DFT results

## cubic MgIn₅Se₈ (No. 216)
r2SCAN+rVV10 results
remark: metallic, and in good metals electrons carry most of the heat
Pugh's ductility index (B/G): 4.23
longitudinal sound velocity vL: 3.72 km/s
transverse acoustic velocity: 1.58 km/s
mean sound speed: 1.78 km/s
θ_Debye: 178 K
theoretical minimum κL: 0.43 W m⁻¹ K⁻¹

## SrZn4Si3 (P4/mmm)
r2SCAN results
remark: metallic, and in good metals electrons carry most of the heat
Pugh's ductility index (B/G): 1.80
longitudinal sound velocity vL: 5.15 km/s
transverse acoustic velocity: 2.91 km/s
mean sound speed: 3.24 km/s
θ_Debye: 367 K
theoretical minimum κL: 0.89 W m⁻¹ K⁻¹

## La2Mg4RhPt (Amm2)
r2SCAN results
remark: metallic, and in good metals electrons carry most of the heat
Pugh's ductility index (B/G): 2.49
longitudinal sound velocity vL: 3.93 km/s
transverse acoustic velocity: 2.01 km/s
mean sound speed: 2.25 km/s
θ_Debye: 235 K
theoretical minimum κL: 0.54 W m⁻¹ K⁻¹

## tetragonal ScRhCuZn (No. 119)
r2SCAN results
remark: metallic, and in good metals electrons carry most of the heat
Pugh's ductility index (B/G): 2.88
longitudinal sound velocity vL: 5.08 km/s
transverse acoustic velocity: 2.48 km/s
mean sound speed: 2.78 km/s
θ_Debye: 339 K
theoretical minimum κL: 0.93 W m⁻¹ K⁻¹

## hexagonal Zr₃Ti₃Sn₂Si (No. 189)
r2SCAN results
remark: metallic, and in good metals electrons carry most of the heat
Pugh's ductility index (B/G): 1.77
longitudinal sound velocity vL: 5.76 km/s
transverse acoustic velocity: 3.27 km/s
mean sound speed: 3.64 km/s
θ_Debye: 400 K
theoretical minimum κL: 0.93 W m⁻¹ K⁻¹

## orthorhombic Ca₃Ga₄ (No. 71)
r2SCAN results
remark: metallic, and in good metals electrons carry most of the heat
Pugh's ductility index (B/G): 1.85
longitudinal sound velocity vL: 4.20 km/s
transverse acoustic velocity: 2.35 km/s
mean sound speed: 2.62 km/s
θ_Debye: 268 K
theoretical minimum κL: 0.58 W m⁻¹ K⁻¹

## cubic MgPdTe (No. 216)
r2SCAN results
remark: metallic, and in good metals electrons carry most of the heat
Pugh's ductility index (B/G): 3.42
longitudinal sound velocity vL: 4.16 km/s
transverse acoustic velocity: 1.91 km/s
mean sound speed: 2.15 km/s
θ_Debye: 231 K
theoretical minimum κL: 0.58 W m⁻¹ K⁻¹

## NiPt5 (C2/m)
r2SCAN results
remark: metallic, and in good metals electrons carry most of the heat
Pugh's ductility index (B/G): 2.96
longitudinal sound velocity vL: 4.29 km/s
transverse acoustic velocity: 2.07 km/s
mean sound speed: 2.33 km/s
θ_Debye: 283 K
theoretical minimum κL: 0.78 W m⁻¹ K⁻¹